DFT results

Task: estimate the r2SCAN result for PuS (space group R-3m).
Answer: bulk modulus 77 GPa
Experiment gives PuS (Fm-3m) a bulk modulus of 119 GPa.

Task: estimate the MACE-MPA-0 (machine-learned potential) result for WNi2Cu (space group #123).
Answer: bulk modulus 187 GPa

Q: What does r2SCAN give for ZrPtIn (space group #189)?
A: The bulk modulus is 153 GPa.

Task: estimate the PBEsol result for ZrMnRhGe (space group #216) (on the lattice of TiMnRhGe).
Answer: bulk modulus 322 GPa

Task: estimate the r2SCAN result for orthorhombic lanthanum scandate (space group #62).
Answer: bulk modulus 167 GPa

Task: estimate the HSE03 result for YRu (space group #194).
Answer: bulk modulus 106 GPa

Q: What does r²SCAN+U give for Na6Cu9(PO4)8 (space group #2)?
A: The bulk modulus is 69 GPa.

Q: What does r²SCAN+rVV10 give for Ca6Sn2NSe (space group #225)?
A: The bulk modulus is 48 GPa.

Task: estimate the r2SCAN result for CaVAsO6 (space group P-31c).
Answer: bulk modulus 125 GPa

Q: What does r²SCAN+rVV10 give for CuPt-ordered Ga2AsP (space group #160)?
A: The bulk modulus is 82 GPa.

Q: What does r2SCAN give for CrB-type YGe?
A: The bulk modulus is 85 GPa.

Task: estimate the PBEsol result for Zr6Ti4MgAg (space group #139).
Answer: bulk modulus 94 GPa

Q: What does PET-MAD-S 1.6 (machine-learned potential) give for TaTiSi2 (space group #31)?
A: The bulk modulus is 168 GPa.

Task: estimate the r²SCAN+U result for MnTe6O13 (space group R-3).
Answer: bulk modulus 42 GPa

Task: estimate the MACE-MPA-0 (machine-learned potential) result for Hf5Ag (space group #123).
Answer: bulk modulus 113 GPa

Task: estimate the vdW-DF2 result for RuAl2 (space group #62).
Answer: bulk modulus 141 GPa

Task: estimate the r²SCAN+rVV10 result for MgHgSe2 (space group #122).
Answer: bulk modulus 52 GPa

Task: estimate the r2SCAN result for Ti4ZnSnC2 (space group #187).
Answer: bulk modulus 140 GPa

Task: estimate the r2SCAN result for MgZn4O5 (space group P3m1).
Answer: bulk modulus 145 GPa

Task: estimate the r2SCAN result for Ta5Mo4Rh (space group #123).
Answer: bulk modulus 244 GPa

Task: estimate the r2SCAN result for Ca2ScRh4Sb3 (space group #115).
Answer: bulk modulus 110 GPa

Q: What does r2SCAN give for La3Pd2Ge2 (space group #71)?
A: The bulk modulus is 71 GPa.

Task: estimate the r2SCAN result for AgAsO2 (space group C2).
Answer: bulk modulus 48 GPa

Task: estimate the r2SCAN result for MgIrO4 (space group #14).
Answer: bulk modulus 167 GPa